Computed values

MgGa2SiAs4 (I-42m), (102) surface, ending in MgGa2SiAs4 over MgGa2SiAs4, from the bulk band edges
functional: DFT (r2SCAN)
surface ionization energy: 5.30 eV

Cu(OH)F (P21/c), (010) surface, ending in CuF over OH, from the bulk band edges
functional: r2SCAN+rVV10
surface ionization energy: 6.40 eV

t-HfO<sub>2</sub> (100), t<sub>film</sub> = 8.9 Å
functional: DFT (PBEsol)
remark: doubtful: the cell's symmetry or starting geometry may have kept it from a lower structure
surface ionization energy: 5.12 eV

InAlN2 (I-42d), (101) surface, ending in half a plane of N over In, from the bulk band edges
functional: hybrid DFT (HSE06)
surface ionization energy: 5.14 eV

Al2SSe2 (Imm2), (100) surface, 11.4 Å film
functional: rMS-RPBEl
surface ionization energy: 6.37 eV

Ca<sub>3</sub>P<sub>2</sub>O<sub>8</sub> (0001) (No. 166), Ca termination above 3 O, from the bulk band edges
functional: hybrid DFT (HSE06)
surface ionization energy: 5.61 eV

RhBa<sub>4</sub>O<sub>6</sub> (10-11) (No. 167), O termination above 2 Ba, from the bulk band edges
functional: DFT (r2SCAN)
surface ionization energy: 2.21 eV

La3Au3Bi4 (I-43d), (110) surface, ending in half a plane of Bi over LaAu, from the bulk band edges
functional: hybrid DFT (HSE06)
surface ionization energy: 4.56 eV

FeAg<sub>3</sub>F<sub>8</sub> (100) (No. 1), 4 F termination above Ag<sub>2</sub>Fe, from the bulk band edges
functional: DFT (r2SCAN)
surface ionization energy: 8.35 eV

AuInCr4S8 (F-43m), (311) surface, ending in half a plane of S over S, S and In, from the bulk band edges
functional: DFT (r2SCAN)
surface ionization energy: 5.40 eV

Ga<sub>5</sub>P<sub>2</sub>AsSb<sub>2</sub> (100) (No. 44), t<sub>film</sub> = 8.1 Å
functional: DFT (PBEsol)
surface ionization energy: 4.64 eV

TaCsB<sub>2</sub>O<sub>6</sub> (010) (No. 31)
functional: DFT (r2SCAN)
surface ionization energy: 6.09 eV